DFT results

1. wurtzite ZnTe (P63mc): GGA-PBEsol (remark: doubtful) static k value 11.0; vs expt.: ZnTe (cubic, F-43m): static permittivity = 10.4 (300 K)
2. ZnCdTe2 (P-4m2, No. 115): r2SCAN meta-GGA D_calc 5.66 g/cc, decomposition energy (negative if stable) 13 meV atom⁻¹, crystal binding energy relative to isolated atoms 2.33 eV per atom
3. NiAs-type PdTe, at 2 GPa: GGA-PBE lowest optical phonon frequency at Γ (imaginary shown as negative) 76.57 cm^-1
4. KAuS (Cmcm): r2SCAN meta-GGA formation energy -0.88 eV per atom
5. FeCaCsTe3 (Cmcm, No. 63): r²SCAN+rVV10 net magnetic moment μ 0.00 Bohr magnetons per atom
6. ZnCd2S2Se (Imm2, No. 44), (010) face, 6.1 Å film: PBEsol+D3(BJ) surface electron affinity χ 3.89 eV
7. TiHfBa2O6 (Fm-3m, No. 225): r²SCAN with independent particles and HSE06's gap high-frequency dielectric constant ε∞ in the independent-particle approximation 4.59, νd 26.1, variation of the optical absorption onset with polarisation 0.00 eV, linear absorption coefficient at a wavelength of 589 nm 0.00 per μm
8. TaWS (P4/nmm): r²SCAN+rVV10 net magnetic moment μ 0.00 Bohr magnetons per atom